Computed values

Compound & Theory & Remark & n-type Schottky barrier [eV] & p-type Schottky barrier [eV] \\
\hline
Nb/GaP(001) & r2SCAN with HSE06 band edges & this method failed a lab check: a barrier's change between two contacts on one III–V crystal; this method failed a lab check: a barrier's change between two nitrides or other such compounds on Si or Ge & 1.08 & 1.16 \\
film of hexagonal NbN(10-10) on orthorhombic GdGaO3(100) & r2SCAN+rVV10 with HSE06 band edges & this method failed a lab check: a barrier's change between two metals on one substrate; 4f levels left out & 2.70 & 3.13 \\